[r2SCAN] Y4C5 [Pbam], dilute O atom occupying a C lattice site: heat of solution ΔH_sol at the solubility limit = 0.97 eV, volume change of the host lattice = -7.3 Å³ per solute atom
[r2SCAN] CaLaCo4B4 [P4/mmm], dilute limit of Cr doping (remark: it replaces Co): heat of solution ΔH_sol at the solubility limit = 1.46 eV, volume change of the host lattice = 4.1 Å³ per solute atom, magnetic moment m of the solute = 1.8 μ_B
[r2SCAN+rVV10] TlEuS2 [R-3m], dilute limit of Sr doping (remark: it replaces Tl): heat of solution ΔH_sol at the solubility limit = -0.33 eV, volume change of the host lattice = -1.0 Å³ per solute atom
[r2SCAN] LiTbGe [P-62m], dilute limit of P doping (remark: it replaces Ge): heat of solution ΔH_sol at the solubility limit = 0.07 eV, volume change of the host lattice = -7.2 Å³ per solute atom